DFT results

formula & space group & theory & remark & result \\
\hline
tetragonal Sc2TiZn & P4/mmm, no. 123 & DFT (r2SCAN) & - & conventional cell volume (Z = 1) 79.68 Å³; volume per atom 19.92 Å³ \\
AuInSn2 & P4mm & PET-OMAD-S (machine-learned potential) & - & cell volume (4 atoms) 93.06 Å³ \\
rhombohedral Al3BP4 & R3m, no. 160 & hybrid DFT (HSE06) & - & unit cell volume (hexagonal axes) 439.3 Å³; number of formula units Z 3 \\
trigonal Pt2Tl3 & P-3m1, no. 164 & PET-OMat-S (machine-learned potential) & - & volume of the unit cell (5 atoms) 114.9 Å³ \\
Ag4RuO5 & R-3m & DFT (r2SCAN) & - & cell volume V (hexagonal axes, Z = 3) 378.9 Å³ \\
tetragonal AuInSn & I4/mmm, no. 139 & DFT (LDA) & - & unit cell volume (12 atoms) 265.8 Å³ \\
trigonal CuF6NaPb & P312, no. 149 & DFT (r2SCAN) & - & unit cell volume (9 atoms) 130.6 Å³ \\
hexagonal S2V & P6_3/mmc, no. 194 & DFT (LDA) & doubtful & volume of the unit cell (12 atoms) 181.7 Å³; volume per atom 15.14 Å³ \\
rhombohedral BrHLa & R-3m, no. 166 & r2SCAN+D4 & - & cell volume V (hexagonal axes) 440.5 Å³; number of formula units Z 6 \\
cubic FNa3Te & Pm-3m, no. 221 & DFT (LDA) & - & unit cell volume (Z = 1) 95.14 Å³ \\
Ba4ZnHgAsP3 & P1 & DFT (PBEsol) & - & volume of the conventional unit cell 586.6 Å³; number of atoms in the cell 20; volume per atom 29.33 Å³ \\
monoclinic AuCs2CuO2 & C2/m, no. 12 & DFT (PBE) & - & cell volume V (12 atoms) 347.9 Å³; volume per atom 28.99 Å³ \\
tetragonal BiF5 & I4/m, no. 87 & DFT (LDA) & doubtful: it relaxed to a cell whose proportions differ from the given one's by over 8% & conventional cell volume (12 atoms) 161.2 Å³; volume per atom 13.44 Å³ \\
wurtzite BeS & - & hybrid DFT (HSE06) & - & conventional cell volume (4 atoms) 57.24 Å³; volume per atom 14.31 Å³ \\
defect stannite In2Se4Zn & - & MACE-MPA-0 (machine-learned potential) & - & volume of the unit cell (14 atoms) 403.8 Å³ \\
monoclinic Cu2Ni6Pb11Sn & Pm, no. 6 & SevenNet-0 (machine-learned potential) & - & volume of the conventional unit cell 446.3 Å³; number of formula units Z 1; volume per atom 22.32 Å³ \\
tetragonal CoHfInNi & I-4m2, no. 119 & PET-OMat-S (machine-learned potential) & - & volume of the unit cell (8 atoms) 123.2 Å³ \\
orthorhombic La4O8Pd & Cmmm, no. 65 & r2SCAN+U+rVV10 & - & volume of the unit cell (Z = 2) 368.2 Å³ \\
tetragonal AgAlSn2Sr & I-4m2, no. 119 & DFT (r2SCAN) & - & cell volume (Z = 2) 259.4 Å³ \\
orthorhombic LaLuS3 & Cmcm, no. 63 & DFT (r2SCAN) & - & cell volume 473.0 Å³; number of formula units Z 4 \\
tetragonal CuPd5 & P4/mmm, no. 123 & DFT (PBEsol) & - & unit cell volume (6 atoms) 84.22 Å³ \\
trigonal AcBi2KLi2 & P-3m1, no. 164 & DFT (r2SCAN) & - & unit-cell volume 191.7 Å³; number of formula units Z 1 \\
orthorhombic BaIS2Sb & Cmcm, no. 63 & DFT (r2SCAN) & - & conventional cell volume (Z = 4) 650.8 Å³ \\
monoclinic AlCo4Fe & C2/m, no. 12 & DFT (r2SCAN) & - & conventional cell volume (Z = 2) 136.7 Å³ \\
rhombohedral BiISr2 & R-3m, no. 166 & DFT (PBE) & - & unit cell volume (hexagonal axes, Z = 3) 504.0 Å³; volume per atom 42.00 Å³ \\
rhombohedral AlBiO3 & R3c, no. 161 & DFT (PBE) & - & conventional cell volume (hexagonal axes) 343.5 Å³; number of formula units Z 6; volume per atom 11.45 Å³ \\
tetragonal Co8GeSi & P4/m, no. 83 & hybrid DFT (HSE06) & - & unit cell volume 117.2 Å³; number of formula units Z 1; volume per atom 11.72 Å³ \\
Y2Pt & Pnma & DFT (r2SCAN) & - & cell volume 302.2 Å³; number of formula units Z 4; volume per atom 25.18 Å³ \\
ScAuGe & P63mc & revPBE & - & unit cell volume (Z = 2) 116.4 Å³; volume per atom 19.40 Å³ \\
tetragonal Pt4Ru5 & I4/mmm, no. 139 & DFT (PBEsol) & - & unit cell volume (Z = 2) 252.9 Å³; volume per atom 14.05 Å³ \\
rhombohedral CLi2N2 & R-3m, no. 166 & SCAN+rVV10 & - & volume of the unit cell (hexagonal axes, Z = 3) 154.4 Å³ \\
rhombohedral CaPt3SrZn & R3m, no. 160 & AM05 & - & conventional cell volume (hexagonal axes, 18 atoms) 336.3 Å³ \\